DFT results

r2SCAN+rVV10 predicts that ScCuSn [P6_3mc] has a total magnetic moment of 0.00 μB per formula unit.
r2SCAN+rVV10 gives Hf5BN4 [I4/m] a magnetic moment of 0.00 μB/formula unit.
OFR2 predicts that Co2Pt2NiAl [P4mm] (remark: another spin order may be lower) has a magnetic moment per formula unit of 3.16 μB.
DFT-PBE gives SiN2 [Pa-3] a net magnetic moment of 0.00 μB per formula unit.
DFT (r2SCAN) predicts that Tb2W2Si2C [C2/m] (remark: 4f moments left out) has a total spin moment of 0.00 μB per formula unit.
hybrid DFT (HSE06) gives HgAu2Se2 [C2/c] a magnetic moment of 0.00 μB per formula unit.
B3LYP gives BiIn7Ga24O48 [Cm] a net magnetic moment of 0.00 μB per formula unit.
r2SCAN+rVV10 gives V2TiS4Se2 [P3m1] (remark: another spin order may be lower) a total spin moment of 2.00 μB per formula unit.
DFT-PBEsol predicts that LaTi2Mn3 [P4/mmm] (remark: another spin order may be lower) has a net moment per formula unit of 4.83 μB.
hybrid DFT (HSE06) predicts that YCu2ScTe4 [P2/m] has a magnetic moment per formula unit of 0.00 μB.
DFT-PBEsol predicts that MgMnAu3Sn [R3m] (remark: not the ground state) has a magnetic moment per formula unit of 4.17 μB.
DFT (r2SCAN) predicts that MnCoSi4 [P4/mmm] has a magnetic moment of 0.2 μB/formula unit.